Computed values

Q: What does r2SCAN+rVV10 give for orthorhombic Na2S5 (110) grown on hexagonal WSe2 (0001)?
A: The W_sep is 0.197 J m⁻², the shortest interatomic distance across the interface is 3.03 Å and the interface dipole (ID) is -0.192 eV.